Simulation summary

When C1 Sc2 Sn1 Ti1 [P4/mmm, No. 123] is calculated with r2SCAN meta-GGA, the absorption cross section per unit volume of a small sphere in water from 400 to 700 nm is 11 μm²/μm³ and the absorption cross section per unit volume of a small sphere in water from 700 to 1350 nm is 4.3 μm²/μm³.
When Si1 Te2 [P2₁/c, No. 14] (at 600 K) is calculated with r2SCAN+rVV10, the median phonon MFP for thermal transport is 8.6 nm, the median group velocity of heat-carrying phonons is 1.2 km s⁻¹ and the κ-weighted median phonon relaxation time is 6.3 ps.
When corundum-type Cr₂O₃ is calculated with r2SCAN meta-GGA, the shear modulus G is 118 GPa and the Young's modulus E is 303 GPa. In the lab, Cr2O3 (R-3c) shows a shear modulus of 123.2 GPa (eskolaite, single crystal, 298 K, isotropic average) and a Young's modulus of 276 GPa (probably elevated).
When Ga2 In2 N1 Sb3 [P3m1, No. 156] is calculated with PET-MAD-S 1.6 (machine-learned potential), the lowest Γ-point phonon frequency excluding acoustic modes (imaginary reported as negative) is -133.2 cm⁻¹.
We ran RPA@r2SCAN on Cu1 S2 Zn1 [P3m1, No. 156] and found that its heat of formation is -0.61 eV/atom.
When Au2 Cs3 I1 [Immm, No. 71] is calculated with PET-OMat-S (machine-learned potential), the lowest Γ-point phonon frequency excluding acoustic modes (imaginary reported as negative) is 26.68 cm⁻¹.
When Ga2 Li4 Zn1 [Cmcm, No. 63] is calculated with r2SCAN meta-GGA, the shear modulus G is 34 GPa and the Young's modulus E is 80 GPa.
When C3HF6KO4S2 [C2/c] is calculated with r2SCAN+rVV10, the valence band effective density of states Nv at 300 K is 2.2e+21 per cm³ and the E(VB) − E(VB−1) is 0.00 eV.
We ran r2SCAN+rVV10 on Cl4 K1 Tl1 [I4₁/a, No. 88] and found that its effective hole mass parallel to the ab plane is 4.4 m0 and its m*h,∥c is 33 m0.
When Ag1 O12 V4 Zn3 [R-3, No. 148] is calculated with r2SCAN+U, the bulk elastic modulus is 218 GPa.
We ran r2SCAN meta-GGA on a (1-10) slab of Ag3 Au1 F12 [P-1, No. 2] (F-terminated, with F and F beneath) and found that its outward shift δz of outer F atoms with respect to mid-slab is 0.02 Å.
We ran r2SCAN meta-GGA on the (103) surface of Ta2Ru4ZnSn [I41/amd] and found that its surface energy is 2.61 J m⁻².